First-principles data

AsHgNSi (space group P3m1, No. 156)
functional: DFT-LDA
unit cell volume (4 atoms): 72.04 Å³

Eu (space group Im-3m)
functional: LAK
volume of the conventional unit cell (2 atoms): 89.70 Å³
volume per atom: 44.85 Å³

AsIn$_{2}$Sb (space group P3m1, No. 156)
functional: DFT (PBE)
unit cell volume: 132.2 Å³
number of formula units Z: 1

Al$_{4}$GaN$_{2}$P$_{3}$ (space group I$\bar{4}$m2, No. 119)
functional: r2SCAN meta-GGA
conventional cell volume: 315.1 Å³
number of atoms in the cell: 20

CrRu$_{4}$ (space group I4/m, No. 87)
functional: DFT (PBEsol)
unit-cell volume (10 atoms): 130.2 Å³
volume per atom: 13.02 Å³

Cs$_{2}$O$_{8}$PbS$_{2}$ (space group R$\bar{3}$m, No. 166)
functional: MACE-MPA-0 (machine-learned potential)
unit cell volume (hexagonal axes): 693.0 Å³
number of atoms in the cell: 39

Cu$_{8}$Sc$_{2}$TiZr (space group I4/mmm, No. 139)
functional: HSE06 hybrid DFT
conventional cell volume: 357.1 Å³
number of atoms in the cell: 24
volume per atom: 14.88 Å³

BeTe$_{2}$Zn (space group I$\bar{4}$2d, No. 122)
functional: HSE06 hybrid DFT
unit-cell volume (Z = 4): 406.9 Å³

AlInSb$_{2}$ (space group Pmn2$_{1}$, No. 31)
functional: DFT (PBE)
unit cell volume: 266.5 Å³
number of formula units Z: 2

CSi (space group Cmmm, No. 65)
functional: GFN1-xTB (tight binding)
unit cell volume: 122.6 Å³
number of formula units Z: 4
volume per atom: 15.33 Å³

PtTiCuAl3 (space group Pmm2)
functional: vdW-DF-cx
unit cell volume (6 atoms): 101.2 Å³

CoPd$_{7}$ (space group Fm$\bar{3}$m, No. 225)
functional: WC
remark: doubtful: the cell isn't fully relaxed
cell volume V (Z = 4): 454.8 Å³
volume per atom: 14.21 Å³

BaGeO$_{6}$SrZr (space group F$\bar{4}$3m, No. 216)
functional: DFT (PBEsol)
unit cell volume: 510.2 Å³
number of atoms in the cell: 40
volume per atom: 12.76 Å³

wurtz-stannite CdCu$_{2}$S$_{4}$Si
functional: HSE06+D3
volume of the unit cell: 298.4 Å³
number of formula units Z: 2

CSiZr$_{2}$ (space group Pmc2$_{1}$, No. 26)
functional: r2SCAN meta-GGA
volume of the unit cell: 117.3 Å³
number of formula units Z: 2

BiLiNa$_{2}$O$_{4}$ (space group P2/c, No. 13)
functional: r2SCAN+rVV10
volume of the conventional unit cell (16 atoms): 188.6 Å³

S$_{2}$Se$_{2}$SnZr (space group P2/m, No. 10)
functional: PBE+D3(BJ)
unit cell volume (6 atoms): 142.7 Å³
volume per atom: 23.78 Å³

ScZrO2Br2 (space group Pmm2)
functional: HSE06+D3
conventional cell volume (Z = 2): 237.1 Å³

Fe$_{6}$Si$_{3}$Sm$_{2}$ (space group Amm2, No. 38)
functional: DFT (PBE)
volume of the conventional unit cell (22 atoms): 340.8 Å³
volume per atom: 15.49 Å³

WC-type MoN (space group P$\bar{6}$m2, No. 187)
functional: DFT (PBEsol)
unit cell volume (2 atoms): 19.79 Å³

alpha-Bi$_{2}$Se$_{3}$
functional: PET-OMAD-S+D3(BJ) (machine-learned potential)
cell volume (hexagonal axes): 398.5 Å³
number of formula units Z: 3

C$_{2}$H$_{6}$Cd (space group P2$_{1}$/c, No. 14)
functional: rev-vdW-DF2
unit cell volume (36 atoms): 387.7 Å³
volume per atom: 10.77 Å³

In2ZrTi (space group P4mm)
functional: PET-OMAD-S (machine-learned potential)
volume of the conventional unit cell: 84.86 Å³
number of atoms in the cell: 4

Cs$_{2}$Mo$_{3}$P$_{3}$ (space group P$\bar{6}$m2, No. 187)
functional: r2SCAN+rVV10
unit cell volume (Z = 2): 418.6 Å³
volume per atom: 26.16 Å³